Computed values

Q: What does DFT (LDA) give for RuNbSr2O6 in I4/m (remark: doubtful)?
A: The volume of the conventional unit cell (Z = 2) is 241.9 Å³.

Q: What does DFT (r2SCAN) give for Au10Pd2Ca in Fmmm?
A: The cell volume is 972.4 Å³ and the number of formula units Z is 4.

Task: estimate the r2SCAN+U result for CrF3 in Pnma.
Answer: cell volume V 191.2 Å³ and number of formula units Z 4

Q: What does BLYP give for Ga3AlP2Sb2 in Cmm2?
A: The unit cell volume is 433.9 Å³ and the number of formula units Z is 2.

Q: What does r2SCAN+rVV10+SOC give for InAu8 in I4/mmm?
A: The unit cell volume (18 atoms) is 313.7 Å³.

Task: estimate the PET-MAD-S 1.6 (machine-learned potential) result for HfTiSi4 in Amm2.
Answer: unit cell volume (12 atoms) 181.4 Å³

Task: estimate the hybrid DFT (HSE06) result for Zn4Mg4TeSe7 in Pm.
Answer: cell volume V 406.8 Å³ and number of atoms in the cell 16

Task: estimate the DFT (PBEsol) result for wurtzite indium nitride.
Answer: unit cell volume (4 atoms) 61.91 Å³

Task: estimate the DFT (PBEsol) result for rhombohedral barium titanate.
Answer: unit cell volume (hexagonal axes) 190.4 Å³ and number of atoms in the cell 15

Task: estimate the DFT (PBEsol) result for Al2In2NSb3 in R3m.
Answer: cell volume (hexagonal axes) 636.6 Å³ and number of atoms in the cell 24

Q: What does r2SCAN+rVV10 give for Lu2NaRbSe4 in R-3m?
A: The volume of the unit cell (hexagonal axes) is 634.3 Å³ and the number of formula units Z is 3.

Task: estimate the DFT (PBEsol) result for CdK2Cs2P2 in R-3m.
Answer: unit cell volume (hexagonal axes, 21 atoms) 828.1 Å³ and volume per atom 39.43 Å³

Task: estimate the GFN1-xTB (tight binding) result for platinum disulfide in P6_3mc (remark: doubtful: it relaxed to a cell whose proportions differ from the given one's by over 8%).
Answer: cell volume (Z = 2) 101.5 Å³

Task: estimate the DFT (r2SCAN) result for CuPtPd in C2/m.
Answer: unit cell volume (12 atoms) 168.5 Å³ and volume per atom 14.04 Å³

Task: estimate the DFT (LDA) result for germanium difluoride in Pnma.
Answer: volume of the unit cell (Z = 4) 169.9 Å³

Q: What does DFT (r2SCAN) give for Ca2SrO3 in P-3m1?
A: The volume of the unit cell (Z = 1) is 89.91 Å³.

Q: What does DFT (PBEsol) give for AlGaB2As4 in Pm?
A: The unit cell volume is 144.0 Å³ and the number of atoms in the cell is 8.

Task: estimate the DFT (PBEsol) result for RuCoSc2C4 in P-4m2.
Answer: unit cell volume (Z = 1) 85.21 Å³

Q: What does DFT (PBE) give for GaBNSb in Pmm2?
A: The conventional cell volume is 71.46 Å³, the number of atoms in the cell is 4 and the volume per atom is 17.87 Å³.

Q: What does r2SCAN+rVV10 give for Bi2LiNa5 in P4/nmm?
A: The unit cell volume is 408.6 Å³ and the number of formula units Z is 2.

Task: estimate the r2SCAN+rVV10 result for Ba4N2I in R-3m.
Answer: unit-cell volume (hexagonal axes) 692.0 Å³ and number of atoms in the cell 21

Q: What does HSE06+D3(BJ) give for 1T-niobium ditelluride?
A: The conventional cell volume (Z = 1) is 71.84 Å³.

Task: estimate the HSE06+D3 result for TaI2Br2 in Immm.
Answer: volume of the conventional unit cell (20 atoms) 618.0 Å³

Task: estimate the r2SCAN+D3(BJ)-ATM result for TaMoO4 in I41md.
Answer: cell volume V (24 atoms) 272.5 Å³